Compound  Space group  Functional  Result
rhombohedral ClSbSn<sub>2</sub>  R-3m, No. 166  DFT (PBE)  cell volume V (hexagonal axes, Z = 3) 368.7 Å³
orthorhombic Br<sub>4</sub>Cl<sub>4</sub>CsFr<sub>3</sub>  Amm2, No. 38  DFT (PBEsol)  unit cell volume 993.2 Å³; number of atoms in the cell 24
cubic Cu<sub>3</sub>Ta  Fm-3m, No. 225  PET-OMAD-S (machine-learned potential)  cell volume (16 atoms) 206.1 Å³
orthorhombic InS<sub>6</sub>Y<sub>3</sub>  Cmc2<sub>1</sub>, No. 36  DFT (PBEsol)  unit-cell volume 910.5 Å³; number of formula units Z 4
In$_2$GaAlSe$_6$  R3  r2SCAN meta-GGA  cell volume V (hexagonal axes) 700.6 Å³; number of formula units Z 3
CeAu4ZnGa  P4/nmm  PET-OMat-S (machine-learned potential)  volume of the unit cell (Z = 2) 276.8 Å³
ReSeTe  P63mc  PBE+D3(BJ)  volume of the conventional unit cell (Z = 2) 127.0 Å³; volume per atom 21.17 Å³
Cs3VO4  Imm2  PET-MAD-S 1.6+D3(BJ) (machine-learned potential)  volume of the conventional unit cell 372.7 Å³; number of formula units Z 2
orthorhombic MgO<sub>2</sub>Zn  Pmn2<sub>1</sub>, No. 31  r2SCAN meta-GGA  conventional cell volume (8 atoms) 98.72 Å³; volume per atom 12.34 Å³
trigonal Ca<sub>2</sub>Pd<sub>6</sub>Sn  P-3m1, No. 164  DFT (PBEsol)  cell volume V 166.5 Å³; number of formula units Z 1; volume per atom 18.50 Å³
trigonal N<sub>2</sub>SiZn  P3m1, No. 156  rSCAN  cell volume V 41.76 Å³; number of formula units Z 1
tetragonal KN3  I4/mcm  r2SCAN meta-GGA  unit-cell volume 261.1 Å³; number of formula units Z 4